Computed values

We ran r²SCAN on FeMn₃ (I4/mmm, #139) and found that its states at the Fermi level is 0.50 per eV per atom.
When Y3RhAg2 (P-3m1) is calculated with r²SCAN, the states at the Fermi level is 0.70 per eV per atom.
When Co3Ni4Rh (C2/m) is calculated with r²SCAN, the states at the Fermi level is 0.95 per eV per atom.
When Ag₂BaAsTe₄ (I222, #23) is calculated with r²SCAN+rVV10, the states at the Fermi level is 0.42 per eV per atom.
We ran r²SCAN on In₃Ni₂Ca₃ (C2/m, #12) and found that its states at the Fermi level is 0.45 per eV per atom.
We ran r²SCAN+rVV10 on AuGe5Te4 (Cm) and found that its states at the Fermi level is 0.23 per eV per atom.
When InZn₄Au₃Ba₂ (P-4m2, #115) is calculated with r²SCAN, the states at the Fermi level is 0.51 per eV per atom.
When Mg₅Y₄Sr (P4/mmm, #123) is calculated with r²SCAN, the states at the Fermi level is 0.86 per eV per atom.